Compound	Space group	Method	Remark	Result
Hf₂ZrAg	P4/mmm, no. 123	r2SCAN-L	-	unit-cell volume 84.65 Å³; number of atoms in the cell 4
Li2Fe2F7	Imm2	PBE+U	-	unit cell volume 568.5 Å³; number of formula units Z 4
Na₂MnSe₂	Ibam, no. 72	r2SCAN+rVV10	-	cell volume 470.4 Å³; number of atoms in the cell 20
Ti₂AlC	R-3m, no. 166	AM05	-	cell volume (hexagonal axes) 164.1 Å³; number of formula units Z 3
BaTaVO₆	P3, no. 143	r²SCAN	-	unit cell volume (9 atoms) 133.2 Å³; volume per atom 14.80 Å³
Zr₃Si₃N₈	R3, no. 146	GGA-PBEsol	-	unit cell volume (hexagonal axes, Z = 3) 489.7 Å³
TaSiC2	P63mc	GGA-PBE	-	volume of the conventional unit cell 99.76 Å³; number of formula units Z 2; volume per atom 12.47 Å³
PtPdGeSi	Pmn2₁, no. 31	MACE-MPA-0 (machine-learned potential)	-	unit cell volume (8 atoms) 126.3 Å³; volume per atom 15.79 Å³
KAg2SbS4	I-42m	HSE	-	unit cell volume (16 atoms) 420.2 Å³
Cd₆SeS₅	P31m, no. 157	Stillinger-Weber (force field)	-	unit cell volume 303.5 Å³; number of formula units Z 1; volume per atom 25.29 Å³
Bi₂LaAlO₆	R3, no. 146	MACE-MPA-0+D3(BJ) (machine-learned potential)	-	cell volume V (hexagonal axes, Z = 3) 429.7 Å³
NbV2	Fd-3m	r²SCAN	-	conventional cell volume (24 atoms) 361.9 Å³
HfW₃O₈	P1, no. 1	SevenNet-0 (machine-learned potential)	doubtful: it relaxed to a cell whose proportions differ from the given one's by over 8%	volume of the unit cell 141.6 Å³; number of atoms in the cell 12
Sm₂Mn₃Sb₄S₁₂	C2/m, no. 12	BEEF-vdW	-	conventional cell volume (Z = 2) 962.2 Å³
YScCO	R-3m, no. 166	SCAN+rVV10	-	conventional cell volume (hexagonal axes, 24 atoms) 369.3 Å³; volume per atom 15.39 Å³
SnPb₃Se₂S₂	Pmm2, no. 25	SevenNet-0 (machine-learned potential)	-	cell volume (8 atoms) 227.8 Å³
Li2AuF6	P42/mnm	r²SCAN	-	conventional cell volume 207.4 Å³; number of atoms in the cell 18
Li2MoO3(TeO3)	P21/c	r²SCAN	-	volume of the conventional unit cell (Z = 4) 488.8 Å³
Y6BeBr10	P-1	r2SCAN+rVV10	-	volume of the conventional unit cell 501.7 Å³; number of atoms in the cell 17
fcc beryllium	-	GGA-PBEsol	-	volume of the unit cell 31.23 Å³; number of atoms in the cell 4
calcium ferrite-type magnesium aluminum oxide	Pnma, no. 62	r2SCAN+rVV10	-	unit cell volume 237.4 Å³; number of formula units Z 4; volume per atom 8.480 Å³
TiNb5Mo4Co2	I4mm	r²SCAN	-	unit cell volume (Z = 2) 377.4 Å³
IrO2	P42/mnm	PET-MAD-S 1.6 (machine-learned potential)	-	cell volume 63.87 Å³; number of formula units Z 2
Li₂FeVO₄	Cm, no. 8	r²SCAN	-	volume of the unit cell 138.4 Å³; number of formula units Z 2; volume per atom 8.650 Å³